First-principles data

β-cristobalite SiO2 (I-42d), -4.5% (110) biaxial strain, out-of-plane dimension fixed by non-SCC DFTB (tight binding) -> E_strained − E_unstrained 18.73 meV atom⁻¹, average of the two in-plane principal stresses (tension taken as positive) -5.006 GPa
CsNaS2 (P63/mmc) by r2SCAN+rVV10 -> density 2.97 g/cm3, decomposition energy (negative if stable) 67 meV atom⁻¹, energy of cohesion 3.06 eV atom⁻¹
Al4Sb3P (P-43m) by PET-OMAD-S (machine-learned potential) -> average volume per atom 26.7 Å3/atom
CoTe2, two-dimensional (2D) nanosheet by DFT (PBEsol) -> electron work function 4.93 eV
ThBi4Te (P4/nmm) by r2SCAN, for the best-conducting or the mean polarisation -> first plasmon energy E_p (best-conducting or mean polarisation) 15.53 eV
NaTiF5 (P21/m) by r2SCAN+rVV10 -> elastic shear modulus 20 GPa
Ba3TaCuAs4 (Pnma) by HSE06 hybrid DFT -> average volume per atom 31.2 Å3/atom
Cu(111) (T = 400 °C, p = 100 Pa) by VASP (RPBE) -> minimum exchange energy with the second layer 0.00 eV, forward barrier of the O + H step 1.05 eV, log10 of the cleaning time in s -1.79
Na5LiBi2 (R-3m) by HSE06 hybrid DFT -> calculated E_g^dir 0.28 eV
Sr2RhH5 (I4mm) by r2SCAN+rVV10 -> ΔH_f -0.67 eV atom⁻¹
TiW2 (P-3m1) by MACE-MPA-0 (machine-learned potential) -> shear modulus (VRH average) 96.19 GPa, aggregate Young's modulus Y (VRH) 256.1 GPa, second-order elastic constant C11 373.7 GPa, second-order elastic constant C12 183.8 GPa, second-order elastic constant C13 201.4 GPa, second-order elastic constant C33 356.1 GPa
tetragonal LaOCl by HSE06, on the structure from r2SCAN -> HSE06 electronic dielectric constant 3.87
FrRbO (F-43m) by r2SCANh -> ΔH_f -0.94 eV atom⁻¹
Li2Sr3Ni7 (R-3m), NSP calculation by r2SCAN meta-GGA -> density 5.98 g/cm3, energy of cohesion 3.35 eV atom⁻¹, Fermi-level density of states 0.571 per eV per atom
RhNbO4 (Imma) by HSE06 hybrid DFT -> calculated bandgap energy 1.88 eV
LiSi6S (R-3m) by r2SCAN+rVV10 -> hole effective mass in the lightest direction 0.30 mₑ, largest principal effective mass of holes 1.43 mₑ, density of states effective mass of holes m_dh 0.94 mₑ, energy separation to the next band at the valence band maximum 0.00 eV, minimum splitting between the top two valence bands near the VBM 0.00 eV, depth of the highest opposite-spin valence state below the valence band maximum 0.00 eV
Hf2Li (I4/mmm) by PET-OMat-S (machine-learned potential) -> minimum optical phonon frequency ω_min at the Γ point (imaginary modes negative) 123.0 cm⁻¹
Bi2InO4Br (P4/mmm) by r2SCAN, with polar phonons by Feynman's polaron -> effective mass of the large electron polaron 0.332 mₑ
O3-NaTiO2 (R-3m) by r2SCAN meta-GGA (remark: the magnetic order is undecided) -> total magnetic moment per atom 0.00 μB per atom
WGeSi (Fdd2), on the lattice of TiGeSi by r2SCAN meta-GGA -> mean nearest-neighbor separation 2.565 Å, average distance from the W site to its 10 nearest neighbors 2.730 Å
PrBr3 (P63/m) by r2SCAN+rVV10 (remark: 4f levels left out) -> calculated E_g^dir 3.86 eV
BaCd3O4 (Pm-3m) by DFT (PBEsol) -> density 7.423 g/cm3, mean nearest-neighbor separation 2.469 Å, a 4.939 Å, average distance between Cd and its 6 nearest neighbours 2.469 Å, average distance between Ba and its 6 nearest neighbours 2.469 Å
PdRhSe2Br2 (C2/m) by HSE06 hybrid DFT -> calculated E_g^dir 1.11 eV
Fe(OH)2F (Cc), transition: Néel by r2SCAN+U fit to orders, Monte Carlo -> Néel temperature from energy mapping 427 K